Computed values

W2NiLi2O8 (P-1) / PBE+U / net magnetic moment 0.00 μB per formula unit
RhMgF6 (P312) / r2SCAN meta-GGA / net magnetic moment 0.00 μB per formula unit
Sc3AlN4 (Cmmm) / r2SCAN meta-GGA / net magnetic moment 0.00 μB per formula unit
calciborite (calcium metaborate) (Pccn) / HSE06 hybrid DFT / net magnetic moment 0.00 μB per formula unit
Mg2LaH7 (P4_12_12) / r2SCAN meta-GGA / net magnetic moment 0.00 μB per formula unit
cubic tungsten carbide / DFT (PBEsol) / net magnetic moment 0.00 μB per formula unit
In2PbS4 (Pnma) / r2SCAN meta-GGA / net magnetic moment 0.00 μB per formula unit
Zn2Rb6Te7 (Cmmm) / r2SCAN+rVV10 / net magnetic moment 0.00 μB per formula unit
B2 GaRu / optB86b-vdW / net magnetic moment 0.00 μB per formula unit
AlB4O6N (F-43m) / DFT (PBE) / net magnetic moment 0.00 μB per formula unit
RhIn7Ag8Te8Se8 (C2) / r2SCAN+rVV10 / net magnetic moment 0.00 μB per formula unit
VWS2Te2 (P3m1) / DFT-LDA (remark: another spin order may be lower) / net magnetic moment 0.62 μB per formula unit
OsFeSrO6 (P312) / AM05 (remark: doubtful) / net magnetic moment 0.02 μB per formula unit
CuMoO4 (C2/m) / r2SCAN+U+rVV10 / net magnetic moment 0.00 μB per formula unit
Ni16Mn6Si7 (Fm-3m) / r2SCAN meta-GGA / net magnetic moment 0.00 μB per formula unit
Th3Co2Si7 (Cmmm) / r2SCAN meta-GGA / net magnetic moment 0.00 μB per formula unit